TiV2Sn in P4_2/mmc, Nb-on-Ti substitution (Nb_Ti), 12.5% Nb substitution | r2SCAN (remark: doubtful: the cells may differ in a second way, such as a distortion that only some of them made, so their differences needn't come from the stated change) | mean distance from the doped site to its 2 nearest neighbours 2.403 Å